First-principles data

When AgNbS2 [P6_3/mmc] is calculated with r2SCAN+rVV10, the unit-cell volume (Z = 2) is 139.4 Å³ and the volume per atom is 17.43 Å³.
When nickel is calculated with DFT-r2SCAN, the conventional cell volume (4 atoms) is 42.16 Å³.
When ZrSnTe4 [Cmmm] is calculated with DFT-PBEsol, the cell volume V is 402.6 Å³ and the number of formula units Z is 2.
We ran DFT-HSE06 on Ru2Ge3 [Pbcn] and found that its unit cell volume is 597.6 Å³, its number of formula units Z is 8 and its volume per atom is 14.94 Å³.
We ran r2SCAN+rVV10 on NaTc12Br25 [P-1] and found that its volume of the unit cell (Z = 1) is 1078 Å³.
When SrCa7 [P-6m2] is calculated with DFT-PBEsol, the conventional cell volume is 336.6 Å³ and the number of formula units Z is 1.
When GdMnRuSi2 [I-4m2] is calculated with PET-OMat-S (machine-learned potential), the volume of the unit cell (Z = 2) is 164.8 Å³.
We ran DFT-r2SCAN on L12 scandium trialuminide and found that its conventional cell volume (Z = 1) is 68.30 Å³.
When WMo2Se6 [P-6m2] is calculated with GFN1-xTB (tight binding) (remark: doubtful: it relaxed to a cell whose proportions differ from the given one's by over 8%), the unit-cell volume is 180.8 Å³, the number of formula units Z is 1 and the volume per atom is 20.09 Å³.
We ran DFT-HSE06 on CrVO4-type aluminum orthophosphate and found that its conventional cell volume (24 atoms) is 232.4 Å³.
We ran DFT-r2SCAN on Ba3Mn2Ni4As6 [Fmmm] and found that its unit cell volume is 1258 Å³ and its number of atoms in the cell is 60.
We ran SevenNet-l3i5 (machine-learned potential) on CsNbF3 [Pm-3m] and found that its unit cell volume is 90.48 Å³, its number of atoms in the cell is 5 and its volume per atom is 18.10 Å³.
We ran r2SCAN+rVV10 on InGa3(BO3)4 [R-3] and found that its volume of the unit cell (hexagonal axes, 60 atoms) is 537.6 Å³ and its volume per atom is 8.960 Å³.
When Y2Ru6Al3B [P-6m2] is calculated with DFT-PBEsol, the unit-cell volume (12 atoms) is 189.0 Å³.
We ran DFT-r2SCAN on weberite-type Sm3TaO7 [Cmcm] and found that its unit-cell volume is 615.6 Å³ and its number of atoms in the cell is 44.
When DyHCl2 [P6_3/mmc] is calculated with rev-vdW-DF2, the volume of the conventional unit cell is 154.9 Å³ and the number of atoms in the cell is 8.
When HgCd4S5 [I-4] is calculated with DFT-r2SCAN, the cell volume V is 510.4 Å³, the number of formula units Z is 2 and the volume per atom is 25.52 Å³.
We ran DFT-r2SCAN on BaMg2GaAlN4 [P2/m] and found that its unit cell volume is 235.8 Å³ and its number of atoms in the cell is 18.
We ran DFT-PBE on Hf2Si3Ge5 [R3m] and found that its volume of the conventional unit cell (hexagonal axes) is 730.2 Å³ and its number of atoms in the cell is 30.
We ran HSE06+D3 on LaFClI [R3m] and found that its volume of the conventional unit cell (hexagonal axes, Z = 3) is 340.1 Å³.
When KScHf2O6 [P4/mmm] is calculated with PBE+rVV10L, the cell volume is 133.4 Å³ and the number of atoms in the cell is 10.
When Sr4Bi2Se [I4/mmm] is calculated with DFT-PBEsol, the unit cell volume (14 atoms) is 543.0 Å³.
When Hf2AgAu [P4mm] is calculated with DFT-r2SCAN, the volume of the conventional unit cell is 77.08 Å³, the number of formula units Z is 1 and the volume per atom is 19.27 Å³.
When HfInS2 [R-3m] is calculated with DFT-PBEsol, the unit cell volume (hexagonal axes) is 279.6 Å³, the number of atoms in the cell is 12 and the volume per atom is 23.30 Å³.
We ran MS0 on NiAl5 [P-3m1] and found that its conventional cell volume is 89.51 Å³ and its number of atoms in the cell is 6.
We ran DFT-r2SCAN on Ag2InGaO4 [P-6m2] and found that its unit cell volume is 213.3 Å³ and its number of atoms in the cell is 16.
When HfZrV2H8 [R-3m] is calculated with DFT-PBE, the conventional cell volume (hexagonal axes, 36 atoms) is 279.5 Å³.
We ran PET-MAD-S 1.6 (machine-learned potential) on Rb3RhF6 [R-3] and found that its unit-cell volume (hexagonal axes) is 558.8 Å³ and its number of formula units Z is 3.
We ran rev-vdW-DF2 on MnNiSb2S6 [C2] and found that its unit cell volume is 407.5 Å³ and its number of atoms in the cell is 20.
When ZrMnPd6 [P4/mmm] is calculated with OFR2, the volume of the conventional unit cell (8 atoms) is 121.1 Å³ and the volume per atom is 15.13 Å³.
We ran HSE12s on Cd3PbSn2Se4Te2 [C2] and found that its cell volume (Z = 2) is 652.6 Å³.
When germanium disulphide [Pnnm] is calculated with SCAN, the cell volume (6 atoms) is 132.4 Å³ and the volume per atom is 22.07 Å³.